MgZnSe2 [P3m1]
functional: optB88-vdW
volume of the unit cell: 401.2 Å³
number of formula units Z: 4

SnSiO4 [P-42_1m]
functional: SevenNet-0 (machine-learned potential)
volume of the unit cell (12 atoms): 122.1 Å³

Rh4Sn5 [P-4c2]
functional: r2SCAN+rVV10
volume of the unit cell (Z = 4): 702.0 Å³
volume per atom: 19.50 Å³

Ir [Fd-3m]
functional: DFT-r2SCAN
volume of the unit cell: 366.8 Å³
number of atoms in the cell: 24

CeCo3B2 [P6/mmm]
functional: DFT-r2SCAN
volume of the unit cell: 65.88 Å³
number of atoms in the cell: 6

half-Heusler MgNiSb
functional: LAK
volume of the unit cell (Z = 4): 227.6 Å³

Ti2ON [P4/mmm]
functional: SevenNet-0 (machine-learned potential)
volume of the unit cell (Z = 1): 38.10 Å³

AgGaI4 [I-4]
functional: SOGGA
volume of the unit cell (Z = 2): 451.5 Å³
volume per atom: 37.63 Å³

Ti4MoWAl6 [C2/m]
functional: DFT-PBEsol
volume of the unit cell (24 atoms): 369.1 Å³

Sr3Ga2O6 [R-3m]
functional: DFT-r2SCAN
volume of the unit cell (hexagonal axes, 99 atoms): 1605 Å³
volume per atom: 16.21 Å³

InAl3As2P2 [P3m1]
functional: DFT-HSE06
volume of the unit cell (8 atoms): 183.3 Å³

V2Ni2Pd [P4/mbm]
functional: DFT-r2SCAN
volume of the unit cell (Z = 2): 125.5 Å³

YPd5Au2 [I4/mmm]
functional: DFT-r2SCAN
volume of the unit cell (Z = 2): 267.2 Å³

BaYAlTiO6 [Pc]
functional: DFT-r2SCAN
volume of the unit cell (40 atoms): 469.6 Å³

TiTaN [P3m1]
functional: PET-OMat-S (machine-learned potential)
volume of the unit cell: 38.88 Å³
number of atoms in the cell: 3

ScHfAs [P4/nmm]
functional: PET-OMAD-S (machine-learned potential)
volume of the unit cell (Z = 2): 116.4 Å³